[r2SCAN+rVV10 and r2SCAN] monoclinic Cd2Zn2TeSe3 (C2, No. 5): strongest infrared line = 181 cm-1, strongest infrared line's intensity = 257 km/mol, total infrared intensity = 1296 km/mol, highest polar longitudinal frequency = 233 cm-1
[DFT (r2SCAN)] trigonal AlB2P3 (P3m1, No. 156): computed smallest direct gap = 1.793 eV
[DFT (r2SCAN)] hexagonal Hf4N3S (P6_3/mmc, No. 194): states at the Fermi level per eV per atom of its element (Hf 5d) = 0.55, states at the Fermi level per eV per atom of its element (N 2p) = 0.11, states at the Fermi level per eV per atom of its element (S 3p) = 0.080
[r2SCAN, harmonic] tetragonal Ta4WSi3 (I4/mcm, No. 140): lowest optical phonon at Γ (negative if imaginary) by r2SCAN = 52 cm⁻¹, highest phonon at Γ without the LO shift by r2SCAN = 488 cm⁻¹, lowest phonon among the waves that double the cell (negative if imaginary) by r2SCAN = 55 cm⁻¹, most imaginary phonon (negative, or 0 if there is none) by r2SCAN = 0 cm⁻¹, top of the phonon spectrum by r2SCAN = 488 cm⁻¹, mean phonon frequency by r2SCAN = 226 cm⁻¹